We ran MACE-MPA-0 (machine-learned potential) on Cu5Cr in Cmmm and found that its conventional cell volume is 150.7 Å³ and its number of formula units Z is 2.
When Ba4Ca5 in I4/mmm is calculated with r²SCAN, the unit-cell volume (Z = 2) is 967.1 Å³.
We ran GGA-PBEsol on L10 CuNi and found that its unit-cell volume is 21.59 Å³ and its number of formula units Z is 1.
When FePO4 in P-1 is calculated with r2SCAN+U, the cell volume is 156.2 Å³ and the number of formula units Z is 2.
We ran HSE on HfFe4Pd in F-43m and found that its cell volume V (Z = 4) is 343.6 Å³.
When Rb2ZrBr6 in Fm-3m is calculated with r²SCAN, the conventional cell volume is 1247 Å³, the number of formula units Z is 4 and the volume per atom is 34.63 Å³.
We ran PET-OMAD-S (machine-learned potential) on NaInSe2 in P-3m1 and found that its unit-cell volume (4 atoms) is 95.92 Å³ and its volume per atom is 23.98 Å³.
We ran rVV10 on As2OSe2 in C2/m and found that its volume of the unit cell is 447.2 Å³ and its number of atoms in the cell is 20.
We ran HSE on TaCo2Si2 in I4/mmm and found that its cell volume V (10 atoms) is 123.1 Å³.
We ran GGA-PBEsol on K2RbCs3Sb2 in P3m1 and found that its cell volume is 381.8 Å³ and its number of atoms in the cell is 8.
We ran HSE12 on AlZnZr2 in Pmmm and found that its unit cell volume is 75.44 Å³ and its number of atoms in the cell is 4.
We ran PET-OMat-S+D3(BJ) (machine-learned potential) on InAl2S3 in C2/m and found that its cell volume V (24 atoms) is 559.2 Å³.
When Sc3RbCu2O6 in C2/m is calculated with GGA-PBEsol (remark: doubtful: it relaxed to a cell whose proportions differ from the given one's by over 8%), the volume of the conventional unit cell (24 atoms) is 333.6 Å³.
When InNbTi2 in Fm-3m is calculated with DFT-LDA, the cell volume V is 270.6 Å³ and the number of atoms in the cell is 16.
We ran r2SCAN+rVV10 on CuKCsBr4 in P21/m and found that its conventional cell volume (Z = 2) is 462.7 Å³ and its volume per atom is 33.05 Å³.
When LaPb4TlSe6 in I41/amd is calculated with r2SCAN+rVV10, the unit-cell volume is 1422 Å³ and the number of formula units Z is 4.
We ran r2SCAN+rVV10 on Sc2Si5Sb3 in R-3m and found that its cell volume (hexagonal axes, 30 atoms) is 636.0 Å³.
When Ba3LaAs2 in Immm is calculated with PET-OMAD-S (machine-learned potential), the unit cell volume (Z = 2) is 409.0 Å³.
We ran r2SCAN+SOC on Nb3TiC3 in R3m and found that its conventional cell volume (hexagonal axes) is 257.9 Å³ and its number of atoms in the cell is 21.
When MnLi3N2 in Ibam is calculated with r²SCAN, the volume of the conventional unit cell (Z = 4) is 221.0 Å³.
When ZnSiTeO6 in P42nm is calculated with r²SCAN, the cell volume V (Z = 2) is 176.0 Å³ and the volume per atom is 9.780 Å³.
We ran r2SCAN+rVV10 on ZnCuCaSi2 in I-4m2 and found that its cell volume (Z = 2) is 166.3 Å³.
We ran BEEF-vdW on AlS2 in P-1 and found that its conventional cell volume is 151.1 Å³ and its number of formula units Z is 2.
We ran PBE+D3(BJ) on WNbS4 in P-6m2 and found that its volume of the conventional unit cell (6 atoms) is 107.9 Å³.